According to mBEEF, C14H8S6 (space group P2_1/c, no. 14) has a mean electron effective mass of 2.50 m_e. According to r2SCAN meta-GGA, Lu2AlNbO7 (space group Cm, no. 8) ((001) plane strained biaxially by -0.8%) (remark: doubtful) has a mean electron effective mass of 2.72 m_e. At the r2SCAN meta-GGA level, AgAs3O8 (space group C2/m, no. 12) shows a mean electron effective mass of 0.45 m_e. According to r2SCAN+rVV10, C10H18OS4 (space group P2_1, no. 4) has a mean electron effective mass of 7.80 m_e.